GeSi2O6 (C222), -0.8% biaxial strain in the (001) plane | PET-OMAD-S (machine-learned potential) | strain energy Es: 0.638 meV/atom | average in-plane normal stress (+ tensile, − compressive): -0.860 GPa
ordered K1.5Na0.5O (P-3m1) | PBEsol | elastic stiffness constant C11: 41.42 GPa | elastic stiffness constant C12: 9.83 GPa | elastic stiffness constant C13: 1.25 GPa | elastic stiffness constant C33: 1.80 GPa | elastic stiffness constant C44: 0.15 GPa | largest normal-mode wavenumber at the simulation cell's Brillouin-zone center: 350.1 cm⁻¹
AlZnSbTe (Pmm2) | r²SCAN+rVV10 | ρ: 4.94 g/cm^3 | formation energy ΔEcp relative to the most competing phases: 45 meV/atom | cohesive energy Ec: 3.02 eV/atom
Nb4CN3 (Cmm2) | WC | N(E) within ~0.2 eV of EF: 0.407 states/eV per atom
Ba4AgGa (P4/mmm) | r²SCAN+rVV10 | Ga 4p PDOS per atom integrated over occupied states: 2.9 | DOS-weighted average of E − EF over occupied Ga 4p states: -1.01 eV
ZrMg14Ca (P4/mmm) | r2SCAN (remark: metallic, and in good metals electrons carry most of the heat) | bulk modulus divided by modulus of rigidity: 1.99 | speed of longitudinal sound waves: 5.63 km/s | shear wave velocity: 3.09 km/s | average acoustic velocity: 3.44 km/s | Debye temp.: 359 K | minimum lattice thermal conductivity: 0.81 W/mK
Pd4Sb (Cmmm) | r2SCAN | average volume per atom: 17 Å^3/atom
C13H10ClNO3S (P-1) | r²SCAN+rVV10 | formation energy per atom: -0.2 eV/atom
Al3NiHf2 (P63/mmc), Hf-site Zr (Zr(Hf)), 1 in every 12 substituted | r2SCAN | lattice parameter along the a axis: 5.226 Å | unit cell dimension c: 8.168 Å | ⟨d⟩ from the doped site to its 16 NNs: 3.061 Å | relative change in volume per atom: 0.218 %
SnAuCu2Se4 (I-42m) | r2SCAN | average volume per atom: 24 Å^3/atom
Ni2Pd (Immm) | PBEsol | majority-spin plasma energy: 4.9 eV | N(EF) for majority spin: 0.15 per eV per atom | majority-spin electron–phonon coupling constant λ: 0.061 | electron–phonon transport coupling constant λtr for majority-spin carriers: 0.058 | plasma frequency of the minority-spin carriers: 4.6 eV | density of states at the Fermi energy in the minority spin channel: 1.58 per eV per atom
Ag2ZnSiS4 (I-42m) | r2SCAN | ρ: 4.37 g/cm^3 | formation energy ΔEcp relative to the most competing phases: 34 meV/atom | cohesive energy Ec: 3.54 eV/atom; vs experimental value: Ag2ZnSiS4 (monoclinic, Pc): density = 4.366 g/cm³ (calculated from X-ray cell)
In12GaSn3 (P4/mmm) | r2SCAN | shortest In–Ga distance: 3.15 Å | nearest-neighbour In–In distance: 3.15 Å | shortest In–Sn distance: 3.15 Å
Ir2Ba4O9 (P-3m1), (10-10) slab, top layer a half-occupied layer of O, then O | r2SCAN | vacuum work function: 4.7 eV
Zr2AuC (Cmcm), (100) surface, 6.5 Å film | AM05 | vacuum work function: 2.9 eV
NbVB3 (Cmcm) | r2SCAN | net magnetization: 0.0 μB/atom